MgYScPt2 (#119) (+1.5% equibiaxial strain in (001)) was studied in GGA-PBEsol, where its wavenumber of the lowest-lying optical phonon at the Brillouin zone centre (negative if imaginary) equals 59.20 1/cm.
Mg2PbSiP4 (#82) was studied in Boltzmann equation in r2SCAN, where its proportion of κL due to wave-like phonon tunnelling at 300 K (Boltzmann equation, r2SCAN) equals 0.74 %, its max-to-min anisotropy ratio of the phonon thermal conductivity at 300 K from r²SCAN BTE calculations equals 1.12, its κ_lat along the lowest-conductivity axis (T = 300 K, BTE, r²SCAN) equals 11.59 W m-1 K-1, its mean ratio of phonon line width to phonon frequency at 300 K (DFT-BTE, r2SCAN) equals 0.69 % and its r²SCAN-calculated mean κph at 300 K equals 12.5 W m-1 K-1.
Within MACE-MPA-0 (machine-learned potential), Bi substituting for Te in Pb4Se3Te (P4/mmm) (1 in 4) is found to have a substitution energy of 1.3 eV.
Within r²SCAN, ScO2 (Immm) is found to have a crystal density of 3.872 g/cm³, a mean NN distance of 1.864 Å, a lattice constant a of 3.175 Å, a length of lattice vector b of 4.075 Å, a unit-cell parameter c of 10.20 Å and an average distance from the Sc site to its 8 nearest neighbors of 2.226 Å.
the NdB6 (111)/AlAsO4 (0001) interface was studied in r2SCAN+rVV10, where its shortest nearest-neighbour distance across the interface equals 1.54 Å and its dipole potential step across the interface equals 0.33 eV.
Within r2SCAN+U, CsVO(PO4) (#19) is found to have a shear modulus μ of 14.2 GPa, an elastic modulus of 36.5 GPa, a negative ratio of transverse to axial strain of 0.29, a crystal density of 3.53 g/cm³, a bulk modulus under hydrostatic loading of 27.7 GPa and a universal anisotropy of 0.81.
Within r²SCAN, Zr5Sb3Se (#193) is found to have a R at λ = 450 nm of 41 %, a R at λ = 550 nm of 47 %, a R at λ = 633 nm of 56 % and a R at λ = 650 nm of 58 %.
Within r²SCAN, Pb5Zr4TiO15 (#8) is found to have a me* along c of 3.0 m_e, an electron effective mass along the b axis of 3.0 m_e and a me* (⊥ bc) of 3.6 m_e.
Within r2SCAN+rVV10, C14H9O10S2Yb (P-1) is found to have a hull distance of 189 meV/atom, a crystal binding energy relative to isolated atoms of 5.32 eV/atom, a crystal density of 2.54 g/cm³ and a ΔHf (incl. SOC) of -0.714 eV/atom.
La2Ir3Si (#166) was studied in r²SCAN, where its absorptive part of the interband relative permittivity at 3 eV equals 16 and its absorptive part of the interband relative permittivity at 5 eV equals 10.
Within HSE06+SOC, a GaAs0.75Sb0.25/AlAs heterostructure, (001) orientation, at the in-plane lattice constant of In0.02Al0.98As is found to have a CBO (AlAs relative to GaAs0.75Sb0.25) of 0.0944 eV, a VBO (GaAs0.75Sb0.25 relative to AlAs) of 0.960 eV, a calculated bandgap of GaAs0.75Sb0.25 of 0.925 eV and a calculated bandgap of AlAs of 1.98 eV.
Within r²SCAN, tetragonal perovskite SrHfO3 is found to have an average QTAIM charge of Sr of 1.62 e, an average QTAIM charge of Hf of 2.68 e and an average QTAIM charge of O of -1.44 e.
Within GGA-PBEsol, Si2CGe (P63mc) (-0.75% biaxial strain in the (0001) plane) is found to have a basal-plane ρe-ph at 300 K of 37.22 μΩ·cm, a ρph(300 K) along c of 61.64 μΩ·cm, a λ of 0.543 and a mean free path of electrons at 300 K of 5.171 nm.
Y4Rh7Sn6 (#229) was studied in r²SCAN, where its unscreened plasma energy ħω_pl equals 2.9 eV, its r.m.s. band velocity at the Fermi level equals 0.34 ×10⁶ m/s, its density of states at the Fermi level for both spins equals 0.53 per eV per atom, its electron-phonon coupling parameter λep equals 0.34, its electron–phonon transport coupling constant λtr equals 0.34 and its phonon energy at which the cumulative transport electron-phonon coupling reaches half its total equals 14 meV.
Within r2SCAN+rVV10, KCePo2 (#166) is found to have an average QTAIM charge of K of 0.78 e, an average QTAIM charge of Ce of 1.65 e and an average QTAIM charge of Po of -1.22 e.
β-Mg17Al12 was studied in r²SCAN, where its Drude plasma frequency equals 4.30 eV, its Fermi-surface rms average of vF equals 6.69 ×10⁵ m/s and its ρλ equals 19.5 ×10⁻¹⁶ Ω m².